{"compound": "ordered Ba0.5Sr0.5", "space_group": "Pm-3m", "method": "r²SCAN", "cell volume V [Å³]": 121.2, "number of atoms in the cell": 2}
{"compound": "LaZr3", "space_group": "P4/mmm", "method": "PET-OMat-S (machine-learned potential)", "cell volume V (4 atoms) [Å³]": 103.4}